Simulation summary

Crystal, Symmetry, Theory, Bulk modulus K [GPa]
rhombohedral manganese nickel aluminum silicide MnNi₄Al₂Si, R3̄m, r2SCAN meta-GGA, 176
Zn2SiO5, Imm2, r2SCAN meta-GGA, 102
orthorhombic strontium cobalt oxide Sr₂Co₂O₅, Ima2, PBE+U, 86
Sr2ZrPt7Ge3, I-4m2, r2SCAN meta-GGA, 133
tetragonal ordered In₀.₄Al₀.₆P, I4̄m2, DFT-LDA, 81
triclinic sodium niobium oxide Na₁₃Nb₄O₁₇, P1̄, r2SCAN meta-GGA, 70
NaLi2GaI4, I4/mmm, DFT-LDA, 24
PuOsB4, Cmmm, r2SCAN meta-GGA, 244